crystal  space group  case  method  remark  electron effective mass [m_e]
NpBr2Cl3  Imm2, #44  -  r2SCAN+rVV10  -  12.00
HfSi2O6  Cm, #8  -  r2SCAN+rVV10  -  1.00
Rb4BiPu3Se8  R-3m, #166  -  r2SCAN+rVV10  -  18.00
BaNd2Sc2O7  P42/mnm  -  r2SCAN meta-GGA  -  0.83
La3BS6  Cmc21  -  r2SCAN meta-GGA  -  1.30
NaYIn2Br6  R3, #146  -  r2SCAN+rVV10  -  0.96
Cd4ZnO5  R3m, #160  -  r2SCAN meta-GGA  -  0.07
CsCrSnCl6  P312  -  r2SCAN+U+rVV10  -  23.00
Na2AgCuTe2  P-6m2, #187  -  mBEEF  -  0.08
Cs2SrP2O7  C2/c, #15  -  r2SCAN meta-GGA  -  0.47
CuNb2O6  C2  -  r2SCAN meta-GGA  -  9.50
C13H9NOS  P21, #4  -  r2SCAN+rVV10  -  15.00
Rb2VTe2S  P-1, #2  -  r2SCAN+rVV10  -  2.90
AgZnAlSe3  Cm  Cm order with 57% unlike pairs  GAM  -  0.13
NaInHfF6  P312  +2% biaxial strain in the (10-10) plane  r2SCAN meta-GGA  -  0.74
Na5SrTaP4  Cc  -  r2SCAN meta-GGA  -  0.87
MnTc2O8  C2/m, #12  -  r2SCAN+rVV10  -  1.70
C5H11NO2  Pnma, #62  -  r2SCAN+rVV10  -  1.90
MnCmTeO6  C2/c, #15  -  r2SCAN+U  -  3.10
Ba4Si2Se3S5  P1, #1  -  r2SCAN meta-GGA  -  0.66
Pb4GeS2Se3  R3m, #160  in the Pb4SnS2Se3 lattice  DFT (PBEsol)  doubtful: the gap is so narrow that the bands may be inverted  0.13
Ba4N2HI  R-3m, #166  -  r2SCAN+rVV10  -  0.75
AgMnZrS4  Imma  -  r2SCAN meta-GGA  -  1.00
BaZrSe2S  P4/mmm, #123  -  r2SCAN+rVV10  -  0.25